First-principles data

AuMg₂ (Pnma), neutral native Mg interstitial, cell size N_atoms = 24; DFT-HSE06; density of states within about 0.4 eV of the Fermi level: 0.267 states/eV per atom
Ir₆CoCr (P4/mmm); DFT-r2SCAN; states at the Fermi level: 0.77 per eV per atom
CuAg₂Pt₃ (P-3m1); PET-MAD-S 1.6 (machine-learned potential); lowest optical phonon at the zone centre (negative if imaginary): 29.15 cm⁻¹
BeS(100)/BaO(100); r2SCAN+rVV10; work of separation: 1.49 J/m²; shortest distance across: 1.48 Å; interface dipole: 1.85 eV
Bi4Ti3O12 (Aea2); DFT-r2SCAN; elastic constant (C11): 108 GPa; elastic constant (C12): 59.3 GPa; elastic constant (C13): 59.1 GPa; elastic constant (C22): 197 GPa; elastic constant (C23): 17.8 GPa; elastic constant (C33): 123 GPa
stannite HgCu₂GeTe₄ (I-42m); SevenNet-l3i5 (machine-learned potential); elastic constant C44: 21.97 GPa; Poisson's ratio (Hill average): 0.339; longitudinal speed of sound in a polycrystal: 3.222 km/s; transverse speed of sound in a polycrystal: 1.589 km/s; elastic Debye temperature: 171.7 K
TaRuO₄ (C2/m), treated as non-magnetic; DFT-r2SCAN; volume: 11.2 Å³ per atom
PtCuAgZn (P4mm); DFT-r2SCAN; phonon-limited resistivity at 300 K: 5.1 μΩ cm
NbTa₂ (P-3m1); DFT-r2SCAN; mean Bader basin volume (Ta): 18.5 Å³; mean Bader basin volume (Nb): 17.1 Å³
CdCu₂GeSeS₃ (Cm), substitutional Nd on the Cd site; DFT-HSE06 (remark: 4f levels left out); transition level above valence band (+1/0): 1.40 eV; transition level below conduction band (+1/0): 0.01 eV
Mn₂HgCs₃Cl₉ (R-3m); r2SCAN+U+rVV10; largest spin moment within a sphere: 4.47 μB
Pt₂RhTa (P4/mmm); DFT-r2SCAN; nearest neighbours (Pt–Pt): 2.75 Å; nearest neighbours (Ta–Rh): 2.75 Å
AlInCu₂S₄ (I-42m), 300 K; DFT-r2SCAN; lattice thermal conductivity within one 100 nm grain (a): 2.8 W/(m K); lattice thermal conductivity within one 100 nm grain (b): 2.8 W/(m K); lattice thermal conductivity within one 100 nm grain (c): 2.2 W/(m K)
Bi₂AlTi₄ (I4/mcm), (101) surface, terminated by Ti over Bi; DFT-r2SCAN; surface energy: 1.27 J/m²
Sb₂O₁₃Se₄ (Pc); DFT-r2SCAN; elastic constant (C11): 98.5 GPa; elastic constant (C12): 23.8 GPa; elastic constant (C13): 24.7 GPa; elastic constant (C22): 54.7 GPa; elastic constant (C23): 21.1 GPa; elastic constant (C33): 181 GPa
CaCr₂P₂O₈ (P-1); r2SCAN+U; nearest neighbours (P–O): 1.50 Å; nearest neighbours (Cr–O): 2.00 Å; nearest neighbours (Ca–O): 2.27 Å